DFT results

BeCd4S5 [I-4m2, #119]
functional: PET-MAD-S 1.6+D3(BJ) (machine-learned potential)
unit-cell volume (Z = 2): 448.5 Å³

AsNaO5Sn [C2/c, #15]
functional: r2SCAN
unit cell volume (Z = 4): 408.0 Å³